Calculations on MgSnHg₂S₄ in Cm, No. 8 with DFT-PBEsol yield a formation energy per atom of -0.52 eV atom⁻¹. Calculations on La₂Pd₄Ge₃Sb in P4̄m2, No. 115 with DFT-r2SCAN yield a formation energy per atom of -0.87 eV atom⁻¹. Calculations on K₄Sc₃UTe₈ in R3̄m, No. 166 with r2SCAN+rVV10 yield a formation energy per atom of -1.41 eV atom⁻¹. With MACE-MPA-0 (machine-learned potential), we obtain for Fe4Pt4AlGa in P2/m a formation energy per atom of -0.39 eV atom⁻¹. Calculations on K2GeSi6O15 in Cc with DFT-r2SCAN yield a formation energy per atom of -2.80 eV atom⁻¹. With r2SCAN+U, we obtain for AgBiCu₂F₈ in I422, No. 97 a formation energy per atom of -2.01 eV atom⁻¹. With DFT-PBEsol, we obtain for Na2TlW2Mo2O12 in P42/nnm a formation energy per atom of -2.01 eV atom⁻¹. With r2SCANh, we obtain for LiPbF₅ in C2/c, No. 15 a formation energy per atom of -2.41 eV atom⁻¹. With DFT-r2SCAN, we obtain for RhPt12Sn3 in P4/mmm a formation energy per atom of -0.27 eV atom⁻¹. With DFT-r2SCAN, we obtain for Hf₃O in R3̄c, No. 167 a formation energy per atom of -1.46 eV atom⁻¹. Calculations on CaGa₄ in I4/mmm, No. 139 with DFT-r2SCAN yield a formation energy per atom of -0.42 eV atom⁻¹. With DFT-HSE06, we obtain for hexagonal titanium diboride (remark: doubtful: it includes the strain energy of another functional's geometry) a formation energy per atom of -1.16 eV atom⁻¹. Experimentally, it has a formation enthalpy of -72 kcal/mol, or -1.04 eV/atom (298 K). Calculations on Ba2ZnSbO6 in Fm-3m with DFT-r2SCAN yield a formation energy per atom of -2.15 eV atom⁻¹. With DFT (LDA), we obtain for PtTe in P4₂/mmc, No. 131 (remark: doubtful: it includes the strain energy of another functional's geometry) a formation energy per atom of -0.15 eV atom⁻¹. With DFT-HSE06, we obtain for MgGa₂SnN₄ in I4̄2m, No. 121 a formation energy per atom of -0.42 eV atom⁻¹. With DFT-r2SCAN, we obtain for beta-tantalum hemihydride in C222, No. 21 a formation energy per atom of -0.19 eV atom⁻¹. Experimentally, Ta2H (phase not stated) has a formation enthalpy of -32.6 kJ/mol (single crystal, 298 K). Calculations on SrS₃ (strontium trisulfide) in Aea2, No. 41 with DFT-r2SCAN yield a formation energy per atom of -1.20 eV atom⁻¹. Calculations on C₄H₁₂ClP in P6₃mc, No. 186 with r2SCAN+rVV10 yield a formation energy per atom of -0.32 eV atom⁻¹. With MACE-MPA-0 (machine-learned potential), we obtain for CoCu₂Al₄ in Cm, No. 8 a formation energy per atom of -0.23 eV atom⁻¹. With DFT-r2SCAN, we obtain for LiAg₂SbSeS₃ in P2₁/c, No. 14 a formation energy per atom of -0.41 eV atom⁻¹. With r2SCAN+U, we obtain for Sr6Fe5O15 in P1 a formation energy per atom of -2.29 eV atom⁻¹. Calculations on SrPbLa₂Ni₂Ru₂O₁₂ in P1, No. 1 with DFT-r2SCAN yield a formation energy per atom of -2.09 eV atom⁻¹. With DFT (LDA), we obtain for ZrPdNiGa in F4̄3m, No. 216 (remark: doubtful: it includes the strain energy of another functional's geometry) a formation energy per atom of -0.63 eV atom⁻¹. With r2SCAN+D3(BJ)-ATM, we obtain for VNbCSn in P6̄m2, No. 187 a formation energy per atom of -0.46 eV atom⁻¹. With DFT-r2SCAN, we obtain for Na₂ZnSnTe₄ in I4̄, No. 82 a formation energy per atom of -0.65 eV atom⁻¹. Calculations on Ba₂Ag₂HfSe₅ in C2/m, No. 12 with r2SCAN+rVV10 yield a formation energy per atom of -1.47 eV atom⁻¹. With DFT-r2SCAN, we obtain for Y₅NiGa₂ in Pbam, No. 55 a formation energy per atom of -0.46 eV atom⁻¹. With DFT-r2SCAN, we obtain for Ga₂ZrO₃ in P2₁/c, No. 14 a formation energy per atom of -2.41 eV atom⁻¹. Calculations on Sr11(CN2)2N6 in P42/mnm with DFT-r2SCAN yield a formation energy per atom of -0.81 eV atom⁻¹. With DFT (LDA), we obtain for NiCuS2 in P-4m2 a formation energy per atom of -0.27 eV atom⁻¹. With DFT-r2SCAN, we obtain for Sc5HfPt6 in Immm a formation energy per atom of -1.26 eV atom⁻¹. With DFT-r2SCAN, we obtain for LaFe₂Al in Pmma, No. 51 a formation energy per atom of -0.17 eV atom⁻¹.